Li$_{2}$PbSe$_{4}$Zr (#25)
functional: GGA-PBEsol
cell volume V: 183.2 Å³
number of formula units Z: 1
volume per atom: 22.90 Å³

Ru3Si2 (P-6m2)
functional: GGA-PBEsol
unit cell volume: 72.10 Å³
number of formula units Z: 1
volume per atom: 14.42 Å³

BF$_{5}$Pb (#31)
functional: WC
volume of the unit cell (14 atoms): 170.5 Å³

Ni$_{2}$RhSi$_{3}$ (#123)
functional: GGA-PBEsol
cell volume (6 atoms): 69.68 Å³

Ga$_{2}$GeMgN$_{4}$ (#31)
functional: HSE
cell volume (Z = 2): 184.3 Å³

B$_{3}$CaLiMg$_{3}$N$_{6}$ (#166)
functional: GGA-PBEsol
unit cell volume (hexagonal axes): 442.4 Å³
number of atoms in the cell: 42
volume per atom: 10.53 Å³

NaLa(SeO4)2 (P-1)
functional: r²SCAN
unit-cell volume: 349.7 Å³
number of atoms in the cell: 24

rock-salt SZr
functional: MS0
unit cell volume: 142.3 Å³
number of formula units Z: 4

paramelaconite (Cu$_{4}$O$_{3}$)
functional: GGA-PBEsol
remark: doubtful
cell volume V (28 atoms): 330.3 Å³
volume per atom: 11.80 Å³

SrPbO2 (Pmmn)
functional: GGA-PBEsol
conventional cell volume: 167.4 Å³
number of atoms in the cell: 8

chalcopyrite AlCuSe$_{2}$
functional: r2SCAN-L
cell volume V (Z = 4): 348.0 Å³

Ag$_{2}$AlAu$_{2}$InLi$_{2}$ (#115)
functional: r²SCAN
cell volume: 131.4 Å³
number of formula units Z: 1

Nb$_{2}$O$_{5}$ (#59)
functional: GGA-PBE
volume of the conventional unit cell (Z = 2): 199.7 Å³

AgH$_{5}$Mg$_{2}$ (#63)
functional: GGA-PBEsol
cell volume (32 atoms): 339.4 Å³
volume per atom: 10.61 Å³

AlC$_{2}$InLa$_{6}$ (#225)
functional: OFR2
volume of the unit cell: 1112 Å³
number of atoms in the cell: 40

CN$_{2}$Re$_{9}$ (#189)
functional: r²SCAN
unit cell volume (Z = 1): 147.1 Å³